MACE-MPA-0 (machine-learned potential) run on tetragonal Ta7Cr (I4/mmm), on the lattice of V7Cr finished: bulk modulus = 582 GPa
LAK run on rhombohedral AgInSeTe (R3m), -2.4% biaxial strain in the (0001) plane (remark: doubtful) finished: mean Fermi velocity = 3.031 10⁵ m/s